Computed values

We ran r²SCAN+rVV10 on Ba₂MgIn₂As₄ (space group #12) and found that its bulk modulus is 46 GPa.